Computed values

Within r²SCAN+rVV10, monoclinic Sc$_{2}$OCl$_{2}$ in C2/m is found to have a volume per atom of 20 A^3/atom.